Calculated properties

NbVO4F2 (P1)
functional: r²SCAN+rVV10
unit-cell volume: 101.4 Å³
number of formula units Z: 1

Hf3SiC (Pm-3m)
functional: hybrid DFT (HSE06)
unit-cell volume (Z = 1): 85.58 Å³

CdHgTeSe (Cm)
functional: DFT (r2SCAN)
unit cell volume: 514.0 Å³
number of atoms in the cell: 16
volume per atom: 32.12 Å³

CaBiS2Br (C2/m)
functional: DFT-PBEsol
unit cell volume (20 atoms): 529.0 Å³

Pb(N3)Cl (P21/m)
functional: r²SCAN+rVV10
unit cell volume (10 atoms): 167.6 Å³
volume per atom: 16.76 Å³

PdInSn (Cmce)
functional: DFT (r2SCAN)
conventional cell volume (Z = 8): 510.0 Å³

CrBrI2 (Ama2)
functional: r²SCAN+rVV10
remark: not the ground state
unit cell volume (16 atoms): 531.2 Å³

MgLa2Rh3Ga4 (P-4m2)
functional: PET-OMAD-S (machine-learned potential)
volume of the conventional unit cell (Z = 1): 189.9 Å³
volume per atom: 18.99 Å³

Sc4GeCBi (Cmcm)
functional: DFT (r2SCAN)
unit cell volume (Z = 4): 571.8 Å³

InGaSe3 (R32)
functional: DFT-PBEsol
unit cell volume (hexagonal axes): 701.1 Å³
number of atoms in the cell: 30

La2CdO (Cmcm)
functional: DFT (r2SCAN)
volume of the unit cell (16 atoms): 381.0 Å³

Cs2K2ZnSb2 (R-3m)
functional: DFT-PBEsol
volume of the conventional unit cell (hexagonal axes): 957.1 Å³
number of atoms in the cell: 21

ThMgTl (P-62m)
functional: DFT (r2SCAN)
unit cell volume: 246.2 Å³
number of formula units Z: 3

ZnTiO3 (P-1)
functional: HISS
unit cell volume: 141.4 Å³
number of formula units Z: 2

In2O (Pn-3m)
functional: DFT (LDA)
unit-cell volume: 123.0 Å³
number of atoms in the cell: 6

LiAlSn2O6 (P4/mmm)
functional: SevenNet-0 (machine-learned potential)
unit cell volume: 128.8 Å³
number of formula units Z: 1

Zr3Mn2Cu (Cmmm)
functional: DFT-PBEsol
cell volume (12 atoms): 191.1 Å³
volume per atom: 15.92 Å³

Nb3CrC2N2 (P3m1)
functional: DFT (r2SCAN)
unit-cell volume: 84.31 Å³
number of formula units Z: 1

FeNiB2 (Pmn21)
functional: DFT-PBE
conventional cell volume: 63.25 Å³
number of formula units Z: 2

MnNiCl2I2 (Cm)
functional: DFT (LDA)
unit cell volume: 286.1 Å³
number of formula units Z: 2

ZrRh2Au (P4/mmm)
functional: hybrid DFT (HSE06)
unit cell volume (Z = 1): 63.24 Å³

WMoS4 (P-6m2)
functional: r²SCAN+rVV10
cell volume (6 atoms): 109.7 Å³
volume per atom: 18.28 Å³

Ra2ErPaO6 (C2/m)
functional: r²SCAN+rVV10
unit cell volume (20 atoms): 339.0 Å³

Ba3Sr3AuIn2 (P-62m)
functional: DFT (r2SCAN)
unit cell volume: 378.0 Å³
number of formula units Z: 1